Calculated properties

PBEsol+DMFT predicts that Ni2Co [#164] has an electronic specific heat coefficient Cel/T of 51.39 mJ/(mol K²).
r2SCAN+rVV10 gives Na2Mn2TiTe6 [C2/m] an energy above the hull (EAH) of 44 meV per atom, a cohesive energy of 3.37 eV atom⁻¹, a N(EF) of 0.39 per eV per atom, a bare electronic specific heat coefficient γ of 10.2 mJ/(mol K²), a D_calc of 5.18 g cm⁻³ and a spin-orbit-corrected formation energy per atom of -0.715 eV atom⁻¹.
r²SCAN gives PtRh12Fe3 [#123] an energy above the hull (EAH) of 34 meV per atom, a cohesive energy of 5.39 eV atom⁻¹, a N(EF) of 1.01 per eV per atom, a bare electronic specific heat coefficient γ of 38.1 mJ/(mol K²), a D_calc of 12.16 g cm⁻³ and a spin-orbit-corrected formation energy per atom of -0.080 eV atom⁻¹.
r2SCAN+rVV10 predicts that RbNp2S4 [P2/m] has an energy above the hull (EAH) of 37 meV per atom, a cohesive energy of 5.17 eV atom⁻¹, a N(EF) of 0.20 per eV per atom, a bare electronic specific heat coefficient γ of 3.22 mJ/(mol K²), a D_calc of 5.13 g cm⁻³ and a spin-orbit-corrected formation energy per atom of -1.860 eV atom⁻¹.
r²SCAN gives IrNi3Y2As4 [#115] an energy above the hull (EAH) of 98 meV per atom, a cohesive energy of 4.89 eV atom⁻¹, a N(EF) of 0.42 per eV per atom, a bare electronic specific heat coefficient γ of 10.0 mJ/(mol K²), a D_calc of 8.57 g cm⁻³ and a spin-orbit-corrected formation energy per atom of -0.805 eV atom⁻¹.
r²SCAN predicts that CuMn3P4O16 [#6] has an energy above the hull (EAH) of 36 meV per atom, a cohesive energy of 5.14 eV atom⁻¹, a N(EF) of 0.08 per eV per atom, a bare electronic specific heat coefficient γ of 4.3 mJ/(mol K²) and a D_calc of 3.81 g cm⁻³.
r2SCAN+rVV10 gives Sr3Te2S [#164] a constant-volume heat capacity at 50 K of 68.4 J/(mol K), a constant-volume heat capacity at 100 K of 117.6 J/(mol K), a constant-volume heat capacity at 200 K of 140.4 J/(mol K), a constant-volume heat capacity at 298 K of 145.2 J/(mol K), a constant-volume heat capacity at 600 K of 148.8 J/(mol K) and a constant-volume heat capacity at 1000 K of 149.4 J/(mol K).
r²SCAN gives SnRh3Sc2 [#164] an energy above the hull (EAH) of 18 meV per atom, a cohesive energy of 5.57 eV atom⁻¹, a N(EF) of 0.59 per eV per atom, a bare electronic specific heat coefficient γ of 8.40 mJ/(mol K²), a D_calc of 8.70 g cm⁻³ and a spin-orbit-corrected formation energy per atom of -0.964 eV atom⁻¹.
harmonic phonons in HSE06 (as a correction to r2SCAN's, with PBEsol+U's Born charges) predicts that FeMgLiO3 [#44] has a S_vib (298 K, HSE06) of 92.4 J/(mol K), a lattice heat capacity at 298 K from HSE06 harmonic phonons of 113.4 J/(mol K), a first phononic band gap edge ratio ω_top/ω_bottom from HSE06 (1 when there is no gap) of 1, an ω_max(Γ) (HSE06, no LO-TO splitting) of 573 cm⁻¹, a HSE06 imaginary soft-mode frequency (most negative value, 0 if none) of 0 cm⁻¹ and a minimum Γ-point optical mode frequency with the HSE06 hybrid functional (imaginary modes negative) of 208 cm⁻¹.
r2SCAN+rVV10 predicts that Sc4Sb3Te [#65] has an energy above the hull (EAH) of 8 meV per atom, a cohesive energy of 4.68 eV atom⁻¹, a N(EF) of 0.29 per eV per atom, a bare electronic specific heat coefficient γ of 5.36 mJ/(mol K²), a D_calc of 5.56 g cm⁻³ and a spin-orbit-corrected formation energy per atom of -1.206 eV atom⁻¹.
r2SCAN+rVV10 gives PtBa4SeBr2 [#10] an energy above the hull (EAH) of 37 meV per atom, a cohesive energy of 4.37 eV atom⁻¹, a N(EF) of 0.39 per eV per atom, a bare electronic specific heat coefficient γ of 7.36 mJ/(mol K²), a D_calc of 5.60 g cm⁻³ and a spin-orbit-corrected formation energy per atom of -1.766 eV atom⁻¹.
PBEsol+DMFT predicts that the Co4VTi3 (110) surface [#123] (t_film = 4.1 Å) has an electronic specific heat coefficient Cel/T of 23.672 mJ/(mol K²).
PBEsol+DMFT gives V2Ta2C3 [#2] an electronic specific heat coefficient Cel/T of 10.521 mJ/(mol K²).
r²SCAN predicts that RhNi6Cr [#187] has an energy above the hull (EAH) of 73 meV per atom, a cohesive energy of 4.57 eV atom⁻¹, a N(EF) of 1.05 per eV per atom, a bare electronic specific heat coefficient γ of 19.76 mJ/(mol K²) and a D_calc of 9.23 g cm⁻³.
r2SCAN+U predicts that CaMnTiP3O12 [#9] has a phonon entropy Sph(50 K) of 22 J/(mol K), a phonon entropy Sph(100 K) of 76 J/(mol K), a phonon entropy Sph(200 K) of 196 J/(mol K), a phonon entropy Sph(298 K) of 301 J/(mol K), a phonon entropy Sph(600 K) of 542 J/(mol K) and a phonon entropy Sph(1000 K) of 751 J/(mol K).
r²SCAN predicts that ZnPt9Sc2 [#123] has an energy above the hull (EAH) of 4 meV per atom, a cohesive energy of 5.93 eV atom⁻¹, a N(EF) of 0.76 per eV per atom, a bare electronic specific heat coefficient γ of 21.4 mJ/(mol K²), a D_calc of 17.15 g cm⁻³ and a spin-orbit-corrected formation energy per atom of -0.845 eV atom⁻¹.
r2SCAN+U predicts that γs-lithium iron silicate (Li2FeSiO4) has a constant-volume heat capacity at 50 K of 13.6 J/(mol K), a constant-volume heat capacity at 100 K of 44.0 J/(mol K), a constant-volume heat capacity at 200 K of 100.8 J/(mol K), a constant-volume heat capacity at 298 K of 136.0 J/(mol K), a constant-volume heat capacity at 600 K of 177.6 J/(mol K) and a constant-volume heat capacity at 1000 K of 191.2 J/(mol K).
PBEsol+DMFT gives Na2VS2F [C2/m] (at 4 GPa) an electronic specific heat coefficient Cel/T of 7.698 mJ/(mol K²).
PET-OMAD-S (machine-learned potential) predicts that CrVO4-type gallium orthophosphate (GaPO4) [#63] has a frequency of the lowest Γ-point optical mode (negative values denote imaginary frequencies) of 110.5 cm⁻¹, an orientation-averaged linear thermal expansion coefficient αL(300 K) of 9.634 ×10⁻⁶ K⁻¹, an overall Grueneisen parameter (T = 300 K) of 1.126, a Cp at room temperature of 99.18 J/(mol K) and an entropy (298.15 K) of 88.14 J/(mol K). As measured, GaPO4 (alpha-quartz type, P3121) has a heat capacity of 92.4 J/(mol K) (single crystal, 298 K). As measured, GaPO4 (high-cristobalite, F-43m) has a linear thermal expansion coefficient of 7.17 10⁻⁶/K (powder, above the low-high cristobalite transition, high-temperature XRD). As measured, GaPO4 (trigonal, P3121) has a standard entropy of 104 J/(mol K).
r2SCAN+rVV10, harmonic, at constant volume predicts that BiMgNi2O6 [R3] has a r²SCAN-calculated harmonic lattice heat capacity Cv at 298 K of 194 J/(mol K).
r2SCAN+rVV10, harmonic, at constant volume predicts that Sc2AsTe [#194] has a r²SCAN-calculated harmonic lattice heat capacity Cv at 298 K of 93.6 J/(mol K).
r²SCAN predicts that GaZn3Cu4 [#123] has an energy above the hull (EAH) of 20 meV per atom, a cohesive energy of 2.96 eV atom⁻¹, a N(EF) of 0.22 per eV per atom, a bare electronic specific heat coefficient γ of 4.08 mJ/(mol K²) and a D_calc of 8.58 g cm⁻³.
r2SCAN+rVV10 gives BiSr2Se4 [#55] an energy above the hull (EAH) of 105 meV per atom, a cohesive energy of 3.89 eV atom⁻¹, a N(EF) of 0.59 per eV per atom, a bare electronic specific heat coefficient γ of 9.73 mJ/(mol K²), a D_calc of 5.60 g cm⁻³ and a spin-orbit-corrected formation energy per atom of -1.388 eV atom⁻¹.
PBEsol predicts that TaS (tantalum monosulfide) [#187] has a frequency of the lowest Γ-point optical mode (negative values denote imaginary frequencies) of 347.9 cm⁻¹, an orientation-averaged linear thermal expansion coefficient αL(300 K) of 8.161 ×10⁻⁶ K⁻¹, an overall Grueneisen parameter (T = 300 K) of 2.105, a Cp at room temperature of 45.90 J/(mol K) and an entropy (298.15 K) of 57.30 J/(mol K).